Computed values

r2SCAN+SOC predicts that C₁₀H₈N₂O₇P₂Sn₃ (P1̄, #2) has a spin-splitting energy ΔE (VB) of 0.00 meV, a linear-in-k valence-band spin-splitting parameter of 0.00 eV Å, a spin splitting of the conduction band of 0.00 meV and a linear spin-splitting coefficient of the conduction band of 0.00 eV Å.

r2SCAN+SOC predicts that In₂NpO₈Tl (Cmmm, #65) has a spin-splitting energy ΔE (VB) of 0.00 meV, a linear-in-k valence-band spin-splitting parameter of 0.00 eV Å, a spin splitting of the conduction band of 0.00 meV and a linear spin-splitting coefficient of the conduction band of 0.00 eV Å.

r2SCAN+SOC predicts that Br₄HgPbTl₂ (C2/m, #12) has a spin-splitting energy ΔE (VB) of 0.00 meV, a linear-in-k valence-band spin-splitting parameter of 0.00 eV Å, a spin splitting of the conduction band of 0.00 meV and a linear spin-splitting coefficient of the conduction band of 0.00 eV Å.

r2SCAN+SOC predicts that Na₂C₆O₆S₂Cl₄·2H₂O (P2₁/c, #14) has a spin-splitting energy ΔE (VB) of 0.00 meV, a linear-in-k valence-band spin-splitting parameter of 0.00 eV Å, a spin splitting of the conduction band of 0.00 meV and a linear spin-splitting coefficient of the conduction band of 0.00 eV Å.

r2SCAN+SOC predicts that GaGeRbSe₃ (Cmcm, #63) has a spin-splitting energy ΔE (VB) of 0.00 meV, a linear-in-k valence-band spin-splitting parameter of 0.00 eV Å, a spin splitting of the conduction band of 0.00 meV and a linear spin-splitting coefficient of the conduction band of 0.00 eV Å.

r2SCAN+SOC gives Li2AuNpO6 (C2/m) a spin-splitting energy ΔE (VB) of 0.00 meV, a linear-in-k valence-band spin-splitting parameter of 0.00 eV Å, a spin splitting of the conduction band of 0.00 meV and a linear spin-splitting coefficient of the conduction band of 0.00 eV Å.

r2SCAN+SOC gives IrO₆Sr₃Y (R3̄c, #167) a spin-splitting energy ΔE (VB) of 0.00 meV, a linear-in-k valence-band spin-splitting parameter of 0.00 eV Å, a spin splitting of the conduction band of 0.00 meV and a linear spin-splitting coefficient of the conduction band of 0.00 eV Å.

r2SCAN+SOC gives C2H2K2N8O5 (Pnna) a spin-splitting energy ΔE (VB) of 0.00 meV, a linear-in-k valence-band spin-splitting parameter of 0.00 eV Å, a spin splitting of the conduction band of 0.00 meV and a linear spin-splitting coefficient of the conduction band of 0.00 eV Å.